Calculated properties

## B4 Tc1 Zr1 in Cmmm, No. 65
r²SCAN results
conventional cell volume: 231.1 Å³
number of atoms in the cell: 24

## Ge2 Hf3 Ru3 Si1 in P-62m, No. 189
MACE-MPA-0 (machine-learned potential) results
unit cell volume: 144.7 Å³
number of formula units Z: 1

## Ca2N2Cl in C2/c
HISS results
cell volume V: 337.9 Å³
number of atoms in the cell: 20

## ThGeO4 in I41/a
GGA-PBEsol results
volume of the conventional unit cell (Z = 4): 302.7 Å³

## half-Heusler MgNiBi in F-43m, No. 216
LDA results
unit cell volume: 226.7 Å³
number of atoms in the cell: 12
volume per atom: 18.89 Å³

## Ge1 P4 Si2 Sn1 in I-4, No. 82
GGA-PBEsol results
unit cell volume: 310.9 Å³
number of formula units Z: 2

## C2 N4 Sn1 in Pn-3m, No. 224
r²SCAN results
volume of the unit cell: 387.3 Å³
number of formula units Z: 2
volume per atom: 27.66 Å³

## K2SBr3Cl3 in Fmm2
HSE results
unit cell volume: 1052 Å³
number of atoms in the cell: 36
volume per atom: 29.22 Å³

## Co2 Cu3 Ni1 Sn2 in Pm, No. 6
SevenNet-0 (machine-learned potential) results
conventional cell volume (Z = 1): 108.1 Å³
volume per atom: 13.51 Å³

## Ga1 In1 S6 Sc2 in R3, No. 146
SevenNet-0 (machine-learned potential) results
unit-cell volume (hexagonal axes, 30 atoms): 631.3 Å³

## As1 Cs2 I1 Mg1 in Ima2, No. 46
PET-OMat-S (machine-learned potential) results
unit cell volume: 930.4 Å³
number of atoms in the cell: 20

## Li1 Sb1 Th1 in I4/mmm, No. 139
r²SCAN results
unit cell volume: 312.8 Å³
number of atoms in the cell: 12
volume per atom: 26.07 Å³